DFT results

Calculations on HoFe4Al8 [I4/mmm] with r²SCAN yield an elastic tensor component C11 of 285 GPa, an elastic tensor component C12 of 37.2 GPa, an elastic tensor component C13 of 42.9 GPa, an elastic tensor component C33 of 268 GPa, an elastic tensor component C44 of 72.4 GPa and an elastic tensor component C66 of 78.8 GPa.
With r²SCAN+rVV10, we obtain for monoclinic Ag2ZrTe3 [No. 12] an elastic tensor component C44 of 20.0 GPa, an elastic tensor component C55 of 21.0 GPa, an elastic tensor component C66 of 8.7 GPa, an elastic tensor component C15 of 5.1 GPa, an elastic tensor component C25 of 7.6 GPa and an elastic tensor component C35 of 7.3 GPa.
With r²SCAN, we obtain for tetragonal Pt7InGe2 [No. 139] an elastic tensor component C11 of 271 GPa, an elastic tensor component C12 of 187 GPa, an elastic tensor component C13 of 173 GPa, an elastic tensor component C33 of 265 GPa, an elastic tensor component C44 of 54.6 GPa and an elastic tensor component C66 of 97.5 GPa.
Calculations on rhombohedral Zr4SnS8 [No. 166] with r²SCAN yield an elastic tensor component C11 of 124 GPa, an elastic tensor component C12 of 27.8 GPa, an elastic tensor component C13 of 17.5 GPa, an elastic tensor component C33 of 50.8 GPa, an elastic tensor component C44 of 20.8 GPa and an elastic tensor component C14 of -7.6 GPa.
Calculations on B2 FeCo [Pm-3m] with r²SCAN yield an elastic tensor component C11 of 310 GPa, an elastic tensor component C12 of 147 GPa and an elastic tensor component C44 of 152 GPa.
With r²SCAN, we obtain for monoclinic Ca8NiAu2 [No. 12] an elastic tensor component C46 of 5.5 GPa.
With r²SCAN+U, we obtain for orthorhombic MnFeO(BO3) [No. 62] an elastic tensor component C44 of 41.3 GPa, an elastic tensor component C55 of 82.8 GPa and an elastic tensor component C66 of 39.9 GPa.
With r²SCAN+rVV10, we obtain for tetragonal In3Te2Se [No. 139] an elastic tensor component C11 of 76.0 GPa, an elastic tensor component C12 of 47.0 GPa, an elastic tensor component C13 of 37.8 GPa, an elastic tensor component C33 of 68.3 GPa, an elastic tensor component C44 of 13.6 GPa and an elastic tensor component C66 of 23.3 GPa.
With r²SCAN, we obtain for K2Tl2PtO6 [C2/m] an elastic tensor component C46 of 3.6 GPa.
With r²SCAN, we obtain for Sc2Ti2BiSb [I4mm] an elastic tensor component C11 of 108 GPa, an elastic tensor component C12 of 50.6 GPa, an elastic tensor component C13 of 63.0 GPa, an elastic tensor component C33 of 161 GPa, an elastic tensor component C44 of 43.1 GPa and an elastic tensor component C66 of 83.2 GPa.
Calculations on monoclinic BiAuS2 [No. 8] with r²SCAN+rVV10 yield an elastic tensor component C46 of 3.3 GPa.
Calculations on orthorhombic Zr3RhC [No. 63] with r²SCAN yield an elastic tensor component C44 of 32.9 GPa, an elastic tensor component C55 of 73.9 GPa and an elastic tensor component C66 of 76.7 GPa.
With r²SCAN+rVV10, we obtain for tetragonal BaAg2Se2 [No. 139] an elastic tensor component C11 of 96.5 GPa, an elastic tensor component C12 of 33.2 GPa, an elastic tensor component C13 of 39.6 GPa, an elastic tensor component C33 of 91.9 GPa, an elastic tensor component C44 of 18.7 GPa and an elastic tensor component C66 of 22.4 GPa.
With r²SCAN, we obtain for orthorhombic CrRh4Pt [No. 47] an elastic tensor component C11 of 451 GPa, an elastic tensor component C12 of 176 GPa, an elastic tensor component C13 of 114 GPa, an elastic tensor component C22 of 374 GPa, an elastic tensor component C23 of 188 GPa and an elastic tensor component C33 of 456 GPa.
Calculations on orthorhombic LaCo5P3 [No. 63] with r²SCAN yield an elastic tensor component C11 of 298 GPa, an elastic tensor component C12 of 86.9 GPa, an elastic tensor component C13 of 121 GPa, an elastic tensor component C22 of 352 GPa, an elastic tensor component C23 of 89.2 GPa and an elastic tensor component C33 of 338 GPa.
Calculations on Ag2MnGeTe4 [Pmn21] with r²SCAN+rVV10 yield an elastic tensor component C11 of 62.2 GPa, an elastic tensor component C12 of 35.0 GPa, an elastic tensor component C13 of 30.2 GPa, an elastic tensor component C22 of 61.9 GPa, an elastic tensor component C23 of 34.6 GPa and an elastic tensor component C33 of 76.2 GPa.
With r²SCAN+U, we obtain for monoclinic NiMnO(BO3) [No. 7] an elastic tensor component C11 of 203 GPa, an elastic tensor component C12 of 106 GPa, an elastic tensor component C13 of 101 GPa, an elastic tensor component C22 of 373 GPa, an elastic tensor component C23 of 125 GPa and an elastic tensor component C33 of 299 GPa.
Calculations on rhombohedral Gd2(C3H2O6)3·6H2O [No. 155] with r²SCAN+rVV10 yield an elastic tensor component C11 of 69.6 GPa, an elastic tensor component C12 of 38.7 GPa, an elastic tensor component C13 of 31.0 GPa, an elastic tensor component C33 of 44.8 GPa, an elastic tensor component C44 of 28.1 GPa and an elastic tensor component C14 of -9.9 GPa.
Calculations on triclinic TeSO5 [No. 2] with r²SCAN+rVV10 yield an elastic tensor component C11 of 74.4 GPa, an elastic tensor component C12 of 23.3 GPa, an elastic tensor component C13 of 40.1 GPa, an elastic tensor component C22 of 66.8 GPa, an elastic tensor component C23 of 35.6 GPa and an elastic tensor component C33 of 112 GPa.
With r²SCAN, we obtain for monoclinic ZnSc2F8 [No. 12] an elastic tensor component C44 of 27.4 GPa, an elastic tensor component C55 of 68.0 GPa, an elastic tensor component C66 of 34.0 GPa, an elastic tensor component C15 of -52.6 GPa, an elastic tensor component C25 of 16.8 GPa and an elastic tensor component C35 of -10.4 GPa.
With r²SCAN, we obtain for monoclinic BaPdSi4 [No. 12] an elastic tensor component C44 of 47.1 GPa, an elastic tensor component C55 of 42.8 GPa, an elastic tensor component C66 of 67.5 GPa, an elastic tensor component C15 of 8.6 GPa, an elastic tensor component C25 of 5.7 GPa and an elastic tensor component C35 of 3.5 GPa.
With r²SCAN, we obtain for TaPt2Cu2 [C2/m] an elastic tensor component C44 of 114 GPa, an elastic tensor component C55 of 68.3 GPa, an elastic tensor component C66 of 122 GPa, an elastic tensor component C15 of 11.0 GPa, an elastic tensor component C25 of 0.6 GPa and an elastic tensor component C35 of -36.5 GPa.
With r²SCAN+rVV10, we obtain for orthorhombic BSe [No. 42] (remark: elastically unstable) an elastic tensor component C44 of -5.1 GPa, an elastic tensor component C55 of 112 GPa and an elastic tensor component C66 of 15.4 GPa.
Calculations on trigonal Ag2Sc2TiS6 [No. 162] with r²SCAN yield an elastic tensor component C11 of 138 GPa, an elastic tensor component C12 of 47.9 GPa, an elastic tensor component C13 of 36.6 GPa, an elastic tensor component C33 of 103 GPa, an elastic tensor component C44 of 6.7 GPa and an elastic tensor component C15 of -5.2 GPa.
Calculations on TiNbSi [P-62m] with r²SCAN yield an elastic tensor component C11 of 307 GPa, an elastic tensor component C12 of 112 GPa, an elastic tensor component C13 of 125 GPa, an elastic tensor component C33 of 264 GPa and an elastic tensor component C44 of 111 GPa.
Calculations on orthorhombic MgGeN2 [Pna21] with r²SCAN yield an elastic tensor component C44 of 99.3 GPa, an elastic tensor component C55 of 77.6 GPa and an elastic tensor component C66 of 106 GPa.
Calculations on Ca2Au3Sb [Pmm2] with r²SCAN yield an elastic tensor component C44 of 28.5 GPa, an elastic tensor component C55 of 21.0 GPa and an elastic tensor component C66 of 25.8 GPa.
With r²SCAN, we obtain for monoclinic Ba3SrMg2Si4O14 [No. 8] an elastic tensor component C44 of 42.9 GPa, an elastic tensor component C55 of 45.2 GPa, an elastic tensor component C66 of 41.9 GPa, an elastic tensor component C15 of -0.3 GPa, an elastic tensor component C25 of -1.2 GPa and an elastic tensor component C35 of -1.9 GPa.
With r²SCAN, we obtain for rhombohedral CaZr(SO4)3 [No. 161] an elastic tensor component C11 of 99.5 GPa, an elastic tensor component C12 of 50.7 GPa, an elastic tensor component C13 of 72.7 GPa, an elastic tensor component C33 of 82.0 GPa, an elastic tensor component C44 of 44.6 GPa and an elastic tensor component C14 of -16.9 GPa.
With r²SCAN, we obtain for trigonal CaBiRuO6 [No. 163] an elastic tensor component C11 of 223 GPa, an elastic tensor component C12 of 113 GPa, an elastic tensor component C13 of 62.3 GPa, an elastic tensor component C33 of 95.2 GPa, an elastic tensor component C44 of 46.5 GPa and an elastic tensor component C15 of 9.4 GPa.
Calculations on trigonal Mg6Pd2Ag [No. 164] with r²SCAN yield an elastic tensor component C11 of 123 GPa, an elastic tensor component C12 of 52.6 GPa, an elastic tensor component C13 of 33.4 GPa, an elastic tensor component C33 of 127 GPa, an elastic tensor component C44 of 19.5 GPa and an elastic tensor component C14 of -16.1 GPa.
With r²SCAN+rVV10, we obtain for monoclinic Ba3Al2Se6 [No. 15] an elastic tensor component C46 of -1.6 GPa.